Computed values

Mn13Si2 (P-1); r2SCAN meta-GGA; crystal density 6.50 g/cc
Mo6 N6 Zn1 (Fm-3m, No. 225); r2SCAN meta-GGA; crystal density 8.34 g/cc; energy above the convex hull of competing phases 188 meV atom⁻¹; cohesive energy Ec 5.25 eV per atom; total density of states (TDOS) at EF 0.38 per eV per atom
Bi1 K1 Mg2 Na1 Sb1 (Aem2, No. 39); HSE06 hybrid DFT; crystal density 3.972 g/cc; average nearest-neighbor distance ⟨dNN⟩ 3.111 Å; a 9.526 Å; length of lattice vector b 9.524 Å; c 16.27 Å; Na-site bond distance averaged over the first neighbor shell 3.695 Å
hcp lithium metal (P6_3/mmc, No. 194); DFT (PBEsol); crystal density 0.574 g/cc; average distance from the Li site to its 12 nearest neighbors 3.052 Å; vs lab value: density 0.544 g/cm³ (hcp, 78 K, X-ray diffraction)
SrPt2As2 (P4/nmm); r2SCAN meta-GGA; crystal density 10.4 g/cc
Ba3Ag3Cd8 (Immm); r2SCAN meta-GGA; crystal density 7.18 g/cc; energy above the convex hull of competing phases 21 meV atom⁻¹; cohesive energy Ec 1.94 eV per atom; total density of states (TDOS) at EF 0.53 per eV per atom
Ca2SbH (Cmcm); r2SCAN meta-GGA; crystal density 3.50 g/cc; energy above the convex hull of competing phases 22 meV atom⁻¹; cohesive energy Ec 3.31 eV per atom
Al1 Te1 Tm2 (Cmcm, No. 63); r2SCAN meta-GGA; crystal density 7.90 g/cc; energy above the convex hull of competing phases -24 meV atom⁻¹; total density of states (TDOS) at EF 0.57 per eV per atom
Bi4 Ca1 Pd6 (P-6m2, No. 187); r2SCAN meta-GGA; crystal density 10.7 g/cc
Al16 Hf6 Pt7 (Fm-3m, No. 225); r2SCAN meta-GGA; crystal density 10.22 g/cc; energy above the convex hull of competing phases -45 meV atom⁻¹; cohesive energy Ec 5.62 eV per atom; total density of states (TDOS) at EF 0.28 per eV per atom
Al3 As2 B1 P2 (Pm, No. 6); r2SCAN meta-GGA; crystal density 3.287 g/cc; average nearest-neighbor distance ⟨dNN⟩ 2.225 Å; a 5.386 Å; length of lattice vector b 3.744 Å; c 7.606 Å; lattice angle β of the conventional cell 90.12 degrees
nickel(II) oxide (P6_3/mmc, No. 194); r2SCAN+rVV10; crystal density 6.88 g/cc; energy above the convex hull of competing phases 70 meV atom⁻¹; cohesive energy Ec 5.02 eV per atom; vs lab value: NiO (Fm-3m): density 6.72 g/cm³ (298 K); NiO (cubic, Fm-3m): cohesive energy 4.7237 eV per atom (0 K)
Al3 Ca2 Hf18 N23 (R3m, No. 160); r2SCAN meta-GGA; crystal density 11.41 g/cc; energy above the convex hull of competing phases 42 meV atom⁻¹; cohesive energy Ec 7.03 eV per atom; total density of states (TDOS) at EF 0.22 per eV per atom
Pb1 Sn1 Te2 (P4/mmm, No. 123), m/n superlattice, m = 3, n = 3; HSE06 hybrid DFT; crystal density 7.220 g/cc; average nearest-neighbor distance ⟨dNN⟩ 3.193 Å; a 4.555 Å; c 19.32 Å; mean separation ⟨d⟩ between lead and its 6 closest neighbors 3.234 Å; mean separation ⟨d⟩ between tin and its 6 closest neighbors 3.208 Å
P4 Ru6 Sc1 (P-6m2, No. 187); r2SCAN meta-GGA; crystal density 8.59 g/cc; energy above the convex hull of competing phases -4 meV atom⁻¹; cohesive energy Ec 5.82 eV per atom; total density of states (TDOS) at EF 0.38 per eV per atom
a-Si31.9Na2.8O65.3; r2SCAN+rVV10 (remark: a learned potential made the glass); mass per unit volume 2.211 g/cc; modulus of elasticity in tension 67.135 GPa; cation coordination number (mean) 4.014; average bond length d_avg 1.684 Å; formation energy E_f -2.941 eV per atom
Ag2 Bi4 Se7 (R-3m, No. 166); r2SCAN+rVV10; crystal density 7.79 g/cc; energy above the convex hull of competing phases 39 meV atom⁻¹; cohesive energy Ec 3.06 eV per atom; total density of states (TDOS) at EF 0.05 per eV per atom
Ba4Fe2S4I5 (I4/m); r2SCAN meta-GGA; crystal density 4.72 g/cc; energy above the convex hull of competing phases -39 meV atom⁻¹; cohesive energy Ec 4.15 eV per atom
Na2ZnAlF7 (Imma); r2SCAN meta-GGA; crystal density 3.45 g/cc; energy above the convex hull of competing phases 9 meV atom⁻¹; cohesive energy Ec 4.44 eV per atom
Bi1 O6 Rh1 Ru1 (P4mm, No. 99); r2SCAN+rVV10; crystal density 7.41 g/cc; energy above the convex hull of competing phases 217 meV atom⁻¹; cohesive energy Ec 4.53 eV per atom; total density of states (TDOS) at EF 0.38 per eV per atom
Mn2TaSe6 (C2/m); r2SCAN meta-GGA; crystal density 6.41 g/cc; energy above the convex hull of competing phases 83 meV atom⁻¹; cohesive energy Ec 3.97 eV per atom; total density of states (TDOS) at EF 0.37 per eV per atom
Al2 As4 W1 (Cm, No. 8); r2SCAN+rVV10; crystal density 6.31 g/cc; energy above the convex hull of competing phases 103 meV atom⁻¹; cohesive energy Ec 4.30 eV per atom; total density of states (TDOS) at EF 0.16 per eV per atom
ZrCu metallic glass (atomic ratio Zr:Cu = 62:38); r2SCAN meta-GGA (remark: a learned potential made the glass); volumetric mass density 7.13 g/cc
Cu24 Dy4 Li1 Na3 O32 (Im-3, No. 204); r2SCAN+U; crystal density 6.78 g/cc; energy above the convex hull of competing phases 21 meV atom⁻¹